First-principles data

In2CoGeO6 (space group No. 146) was studied in rMS-RPBEl (remark: other calculations of this phase find no net moment), where its magnetic moment equals 3.0 μB/formula unit.
Cs2Ni6O7 (space group Pnnm) was studied in DFT (r2SCAN), where its magnetic moment equals 0.00 μB/formula unit.
Within DFT (r2SCAN), Fe3Ta2Nb (space group No. 123) is found to have a magnetic moment of 3.04 μB/formula unit.
Within DFT (r2SCAN), Ni2CuGa (space group Fm-3m) is found to have a magnetic moment of 0.00 μB/formula unit.
Tl3Cs2I7 (space group No. 123) was studied in r2SCAN+rVV10, where its magnetic moment equals 0.00 μB/formula unit.
GaFe6Ge (space group No. 38) was studied in MS-B86bl (remark: another spin order may be lower), where its magnetic moment equals 13.31 μB/formula unit.
Within DFT (r2SCAN), Al2Ni5Fe (space group No. 55) is found to have a magnetic moment of 4.11 μB/formula unit.
CoFeAs4 (space group No. 10) was studied in DFT (r2SCAN), where its magnetic moment equals 0.02 μB/formula unit.
sodium indate (space group No. 166) was studied in hybrid DFT (HSE06), where its magnetic moment equals 0.00 μB/formula unit.
t-barium tetrafluorostannate was studied in optB86b-vdW, where its magnetic moment equals 0.00 μB/formula unit.
Within r2SCAN+U, V7Li5O12 (space group No. 1) is found to have a magnetic moment of 0.00 μB/formula unit.
Within DFT (PBEsol), Mn2Ga2Ge (space group P-3m1) (remark: another spin order may be lower) is found to have a magnetic moment of 3.74 μB/formula unit.
Within DFT (PBE), MnAuK2F6 (space group No. 225) (remark: another spin order may be lower) is found to have a magnetic moment of 4.0 μB/formula unit.
Within DFT (r2SCAN), IrScLi3O6 (space group No. 5) is found to have a magnetic moment of 0.00 μB/formula unit.
Ag2RbSbTe3 (space group No. 8) was studied in r2SCAN+rVV10, where its magnetic moment equals 0.00 μB/formula unit.
Within r2SCAN+rVV10, AcKS2 (space group No. 141) is found to have a magnetic moment of 0.00 μB/formula unit.
Within DFT (PBEsol), strontium manganite (space group No. 20) (remark: not the ground state) is found to have a magnetic moment of 3.0 μB/formula unit.
Mg4Cd10SnTe16 (space group I-42m) was studied in r2SCAN+rVV10, where its magnetic moment equals 0.00 μB/formula unit.
In2RuLi (space group No. 225) was studied in DFT (r2SCAN), where its magnetic moment equals 0.00 μB/formula unit.
Within HISS, Cr2TiS6 (space group No. 12) (remark: another spin order may be lower) is found to have a magnetic moment of 4.45 μB/formula unit.
Within hybrid DFT (HSE06), beryllium tungstate (space group No. 186) is found to have a magnetic moment of 0.00 μB/formula unit.
Within hybrid DFT (HSE06), AlScLa2O6 (space group No. 148) is found to have a magnetic moment of 0.00 μB/formula unit.
PbNi3C (space group No. 221) was studied in DFT (r2SCAN), where its magnetic moment equals 0.00 μB/formula unit.
PtNa2Se2 (space group No. 36) was studied in optB86b-vdW, where its magnetic moment equals 0.00 μB/formula unit.
CuMgBaNa (space group No. 129) was studied in DFT (PBEsol), where its magnetic moment equals 0.00 μB/formula unit.
Within DFT (r2SCAN), TiVCoRuAs2 (space group P21/m) is found to have a magnetic moment of 0.00 μB/formula unit.
Within DFT (r2SCAN), AlCdAgTe3 (space group No. 20) is found to have a magnetic moment of 0.00 μB/formula unit.
CrSO4 (space group Pnma) was studied in PBE+U, where its magnetic moment equals 0.00 μB/formula unit.
Within DFT (r2SCAN), C15 Fe2Sc is found to have a magnetic moment of 3.34 μB/formula unit.
Within DFT (r2SCAN), Tl2Sb2O9P2 (space group No. 18) is found to have a magnetic moment of 0.00 μB/formula unit.
Within r2SCAN+rVV10, SO2 (space group P41212) is found to have a magnetic moment of 0.00 μB/formula unit.
Within HSE06+D3, (NH4)8(TeBr5Cl)(TeBr6)3 (space group P4mm) is found to have a magnetic moment of 0.00 μB/formula unit.